Simulation summary

When MnPt2Al (Fm-3m) is calculated with revPBE (remark: other calculations of this phase find no net moment), the net magnetic moment is 4.20 μB per formula unit.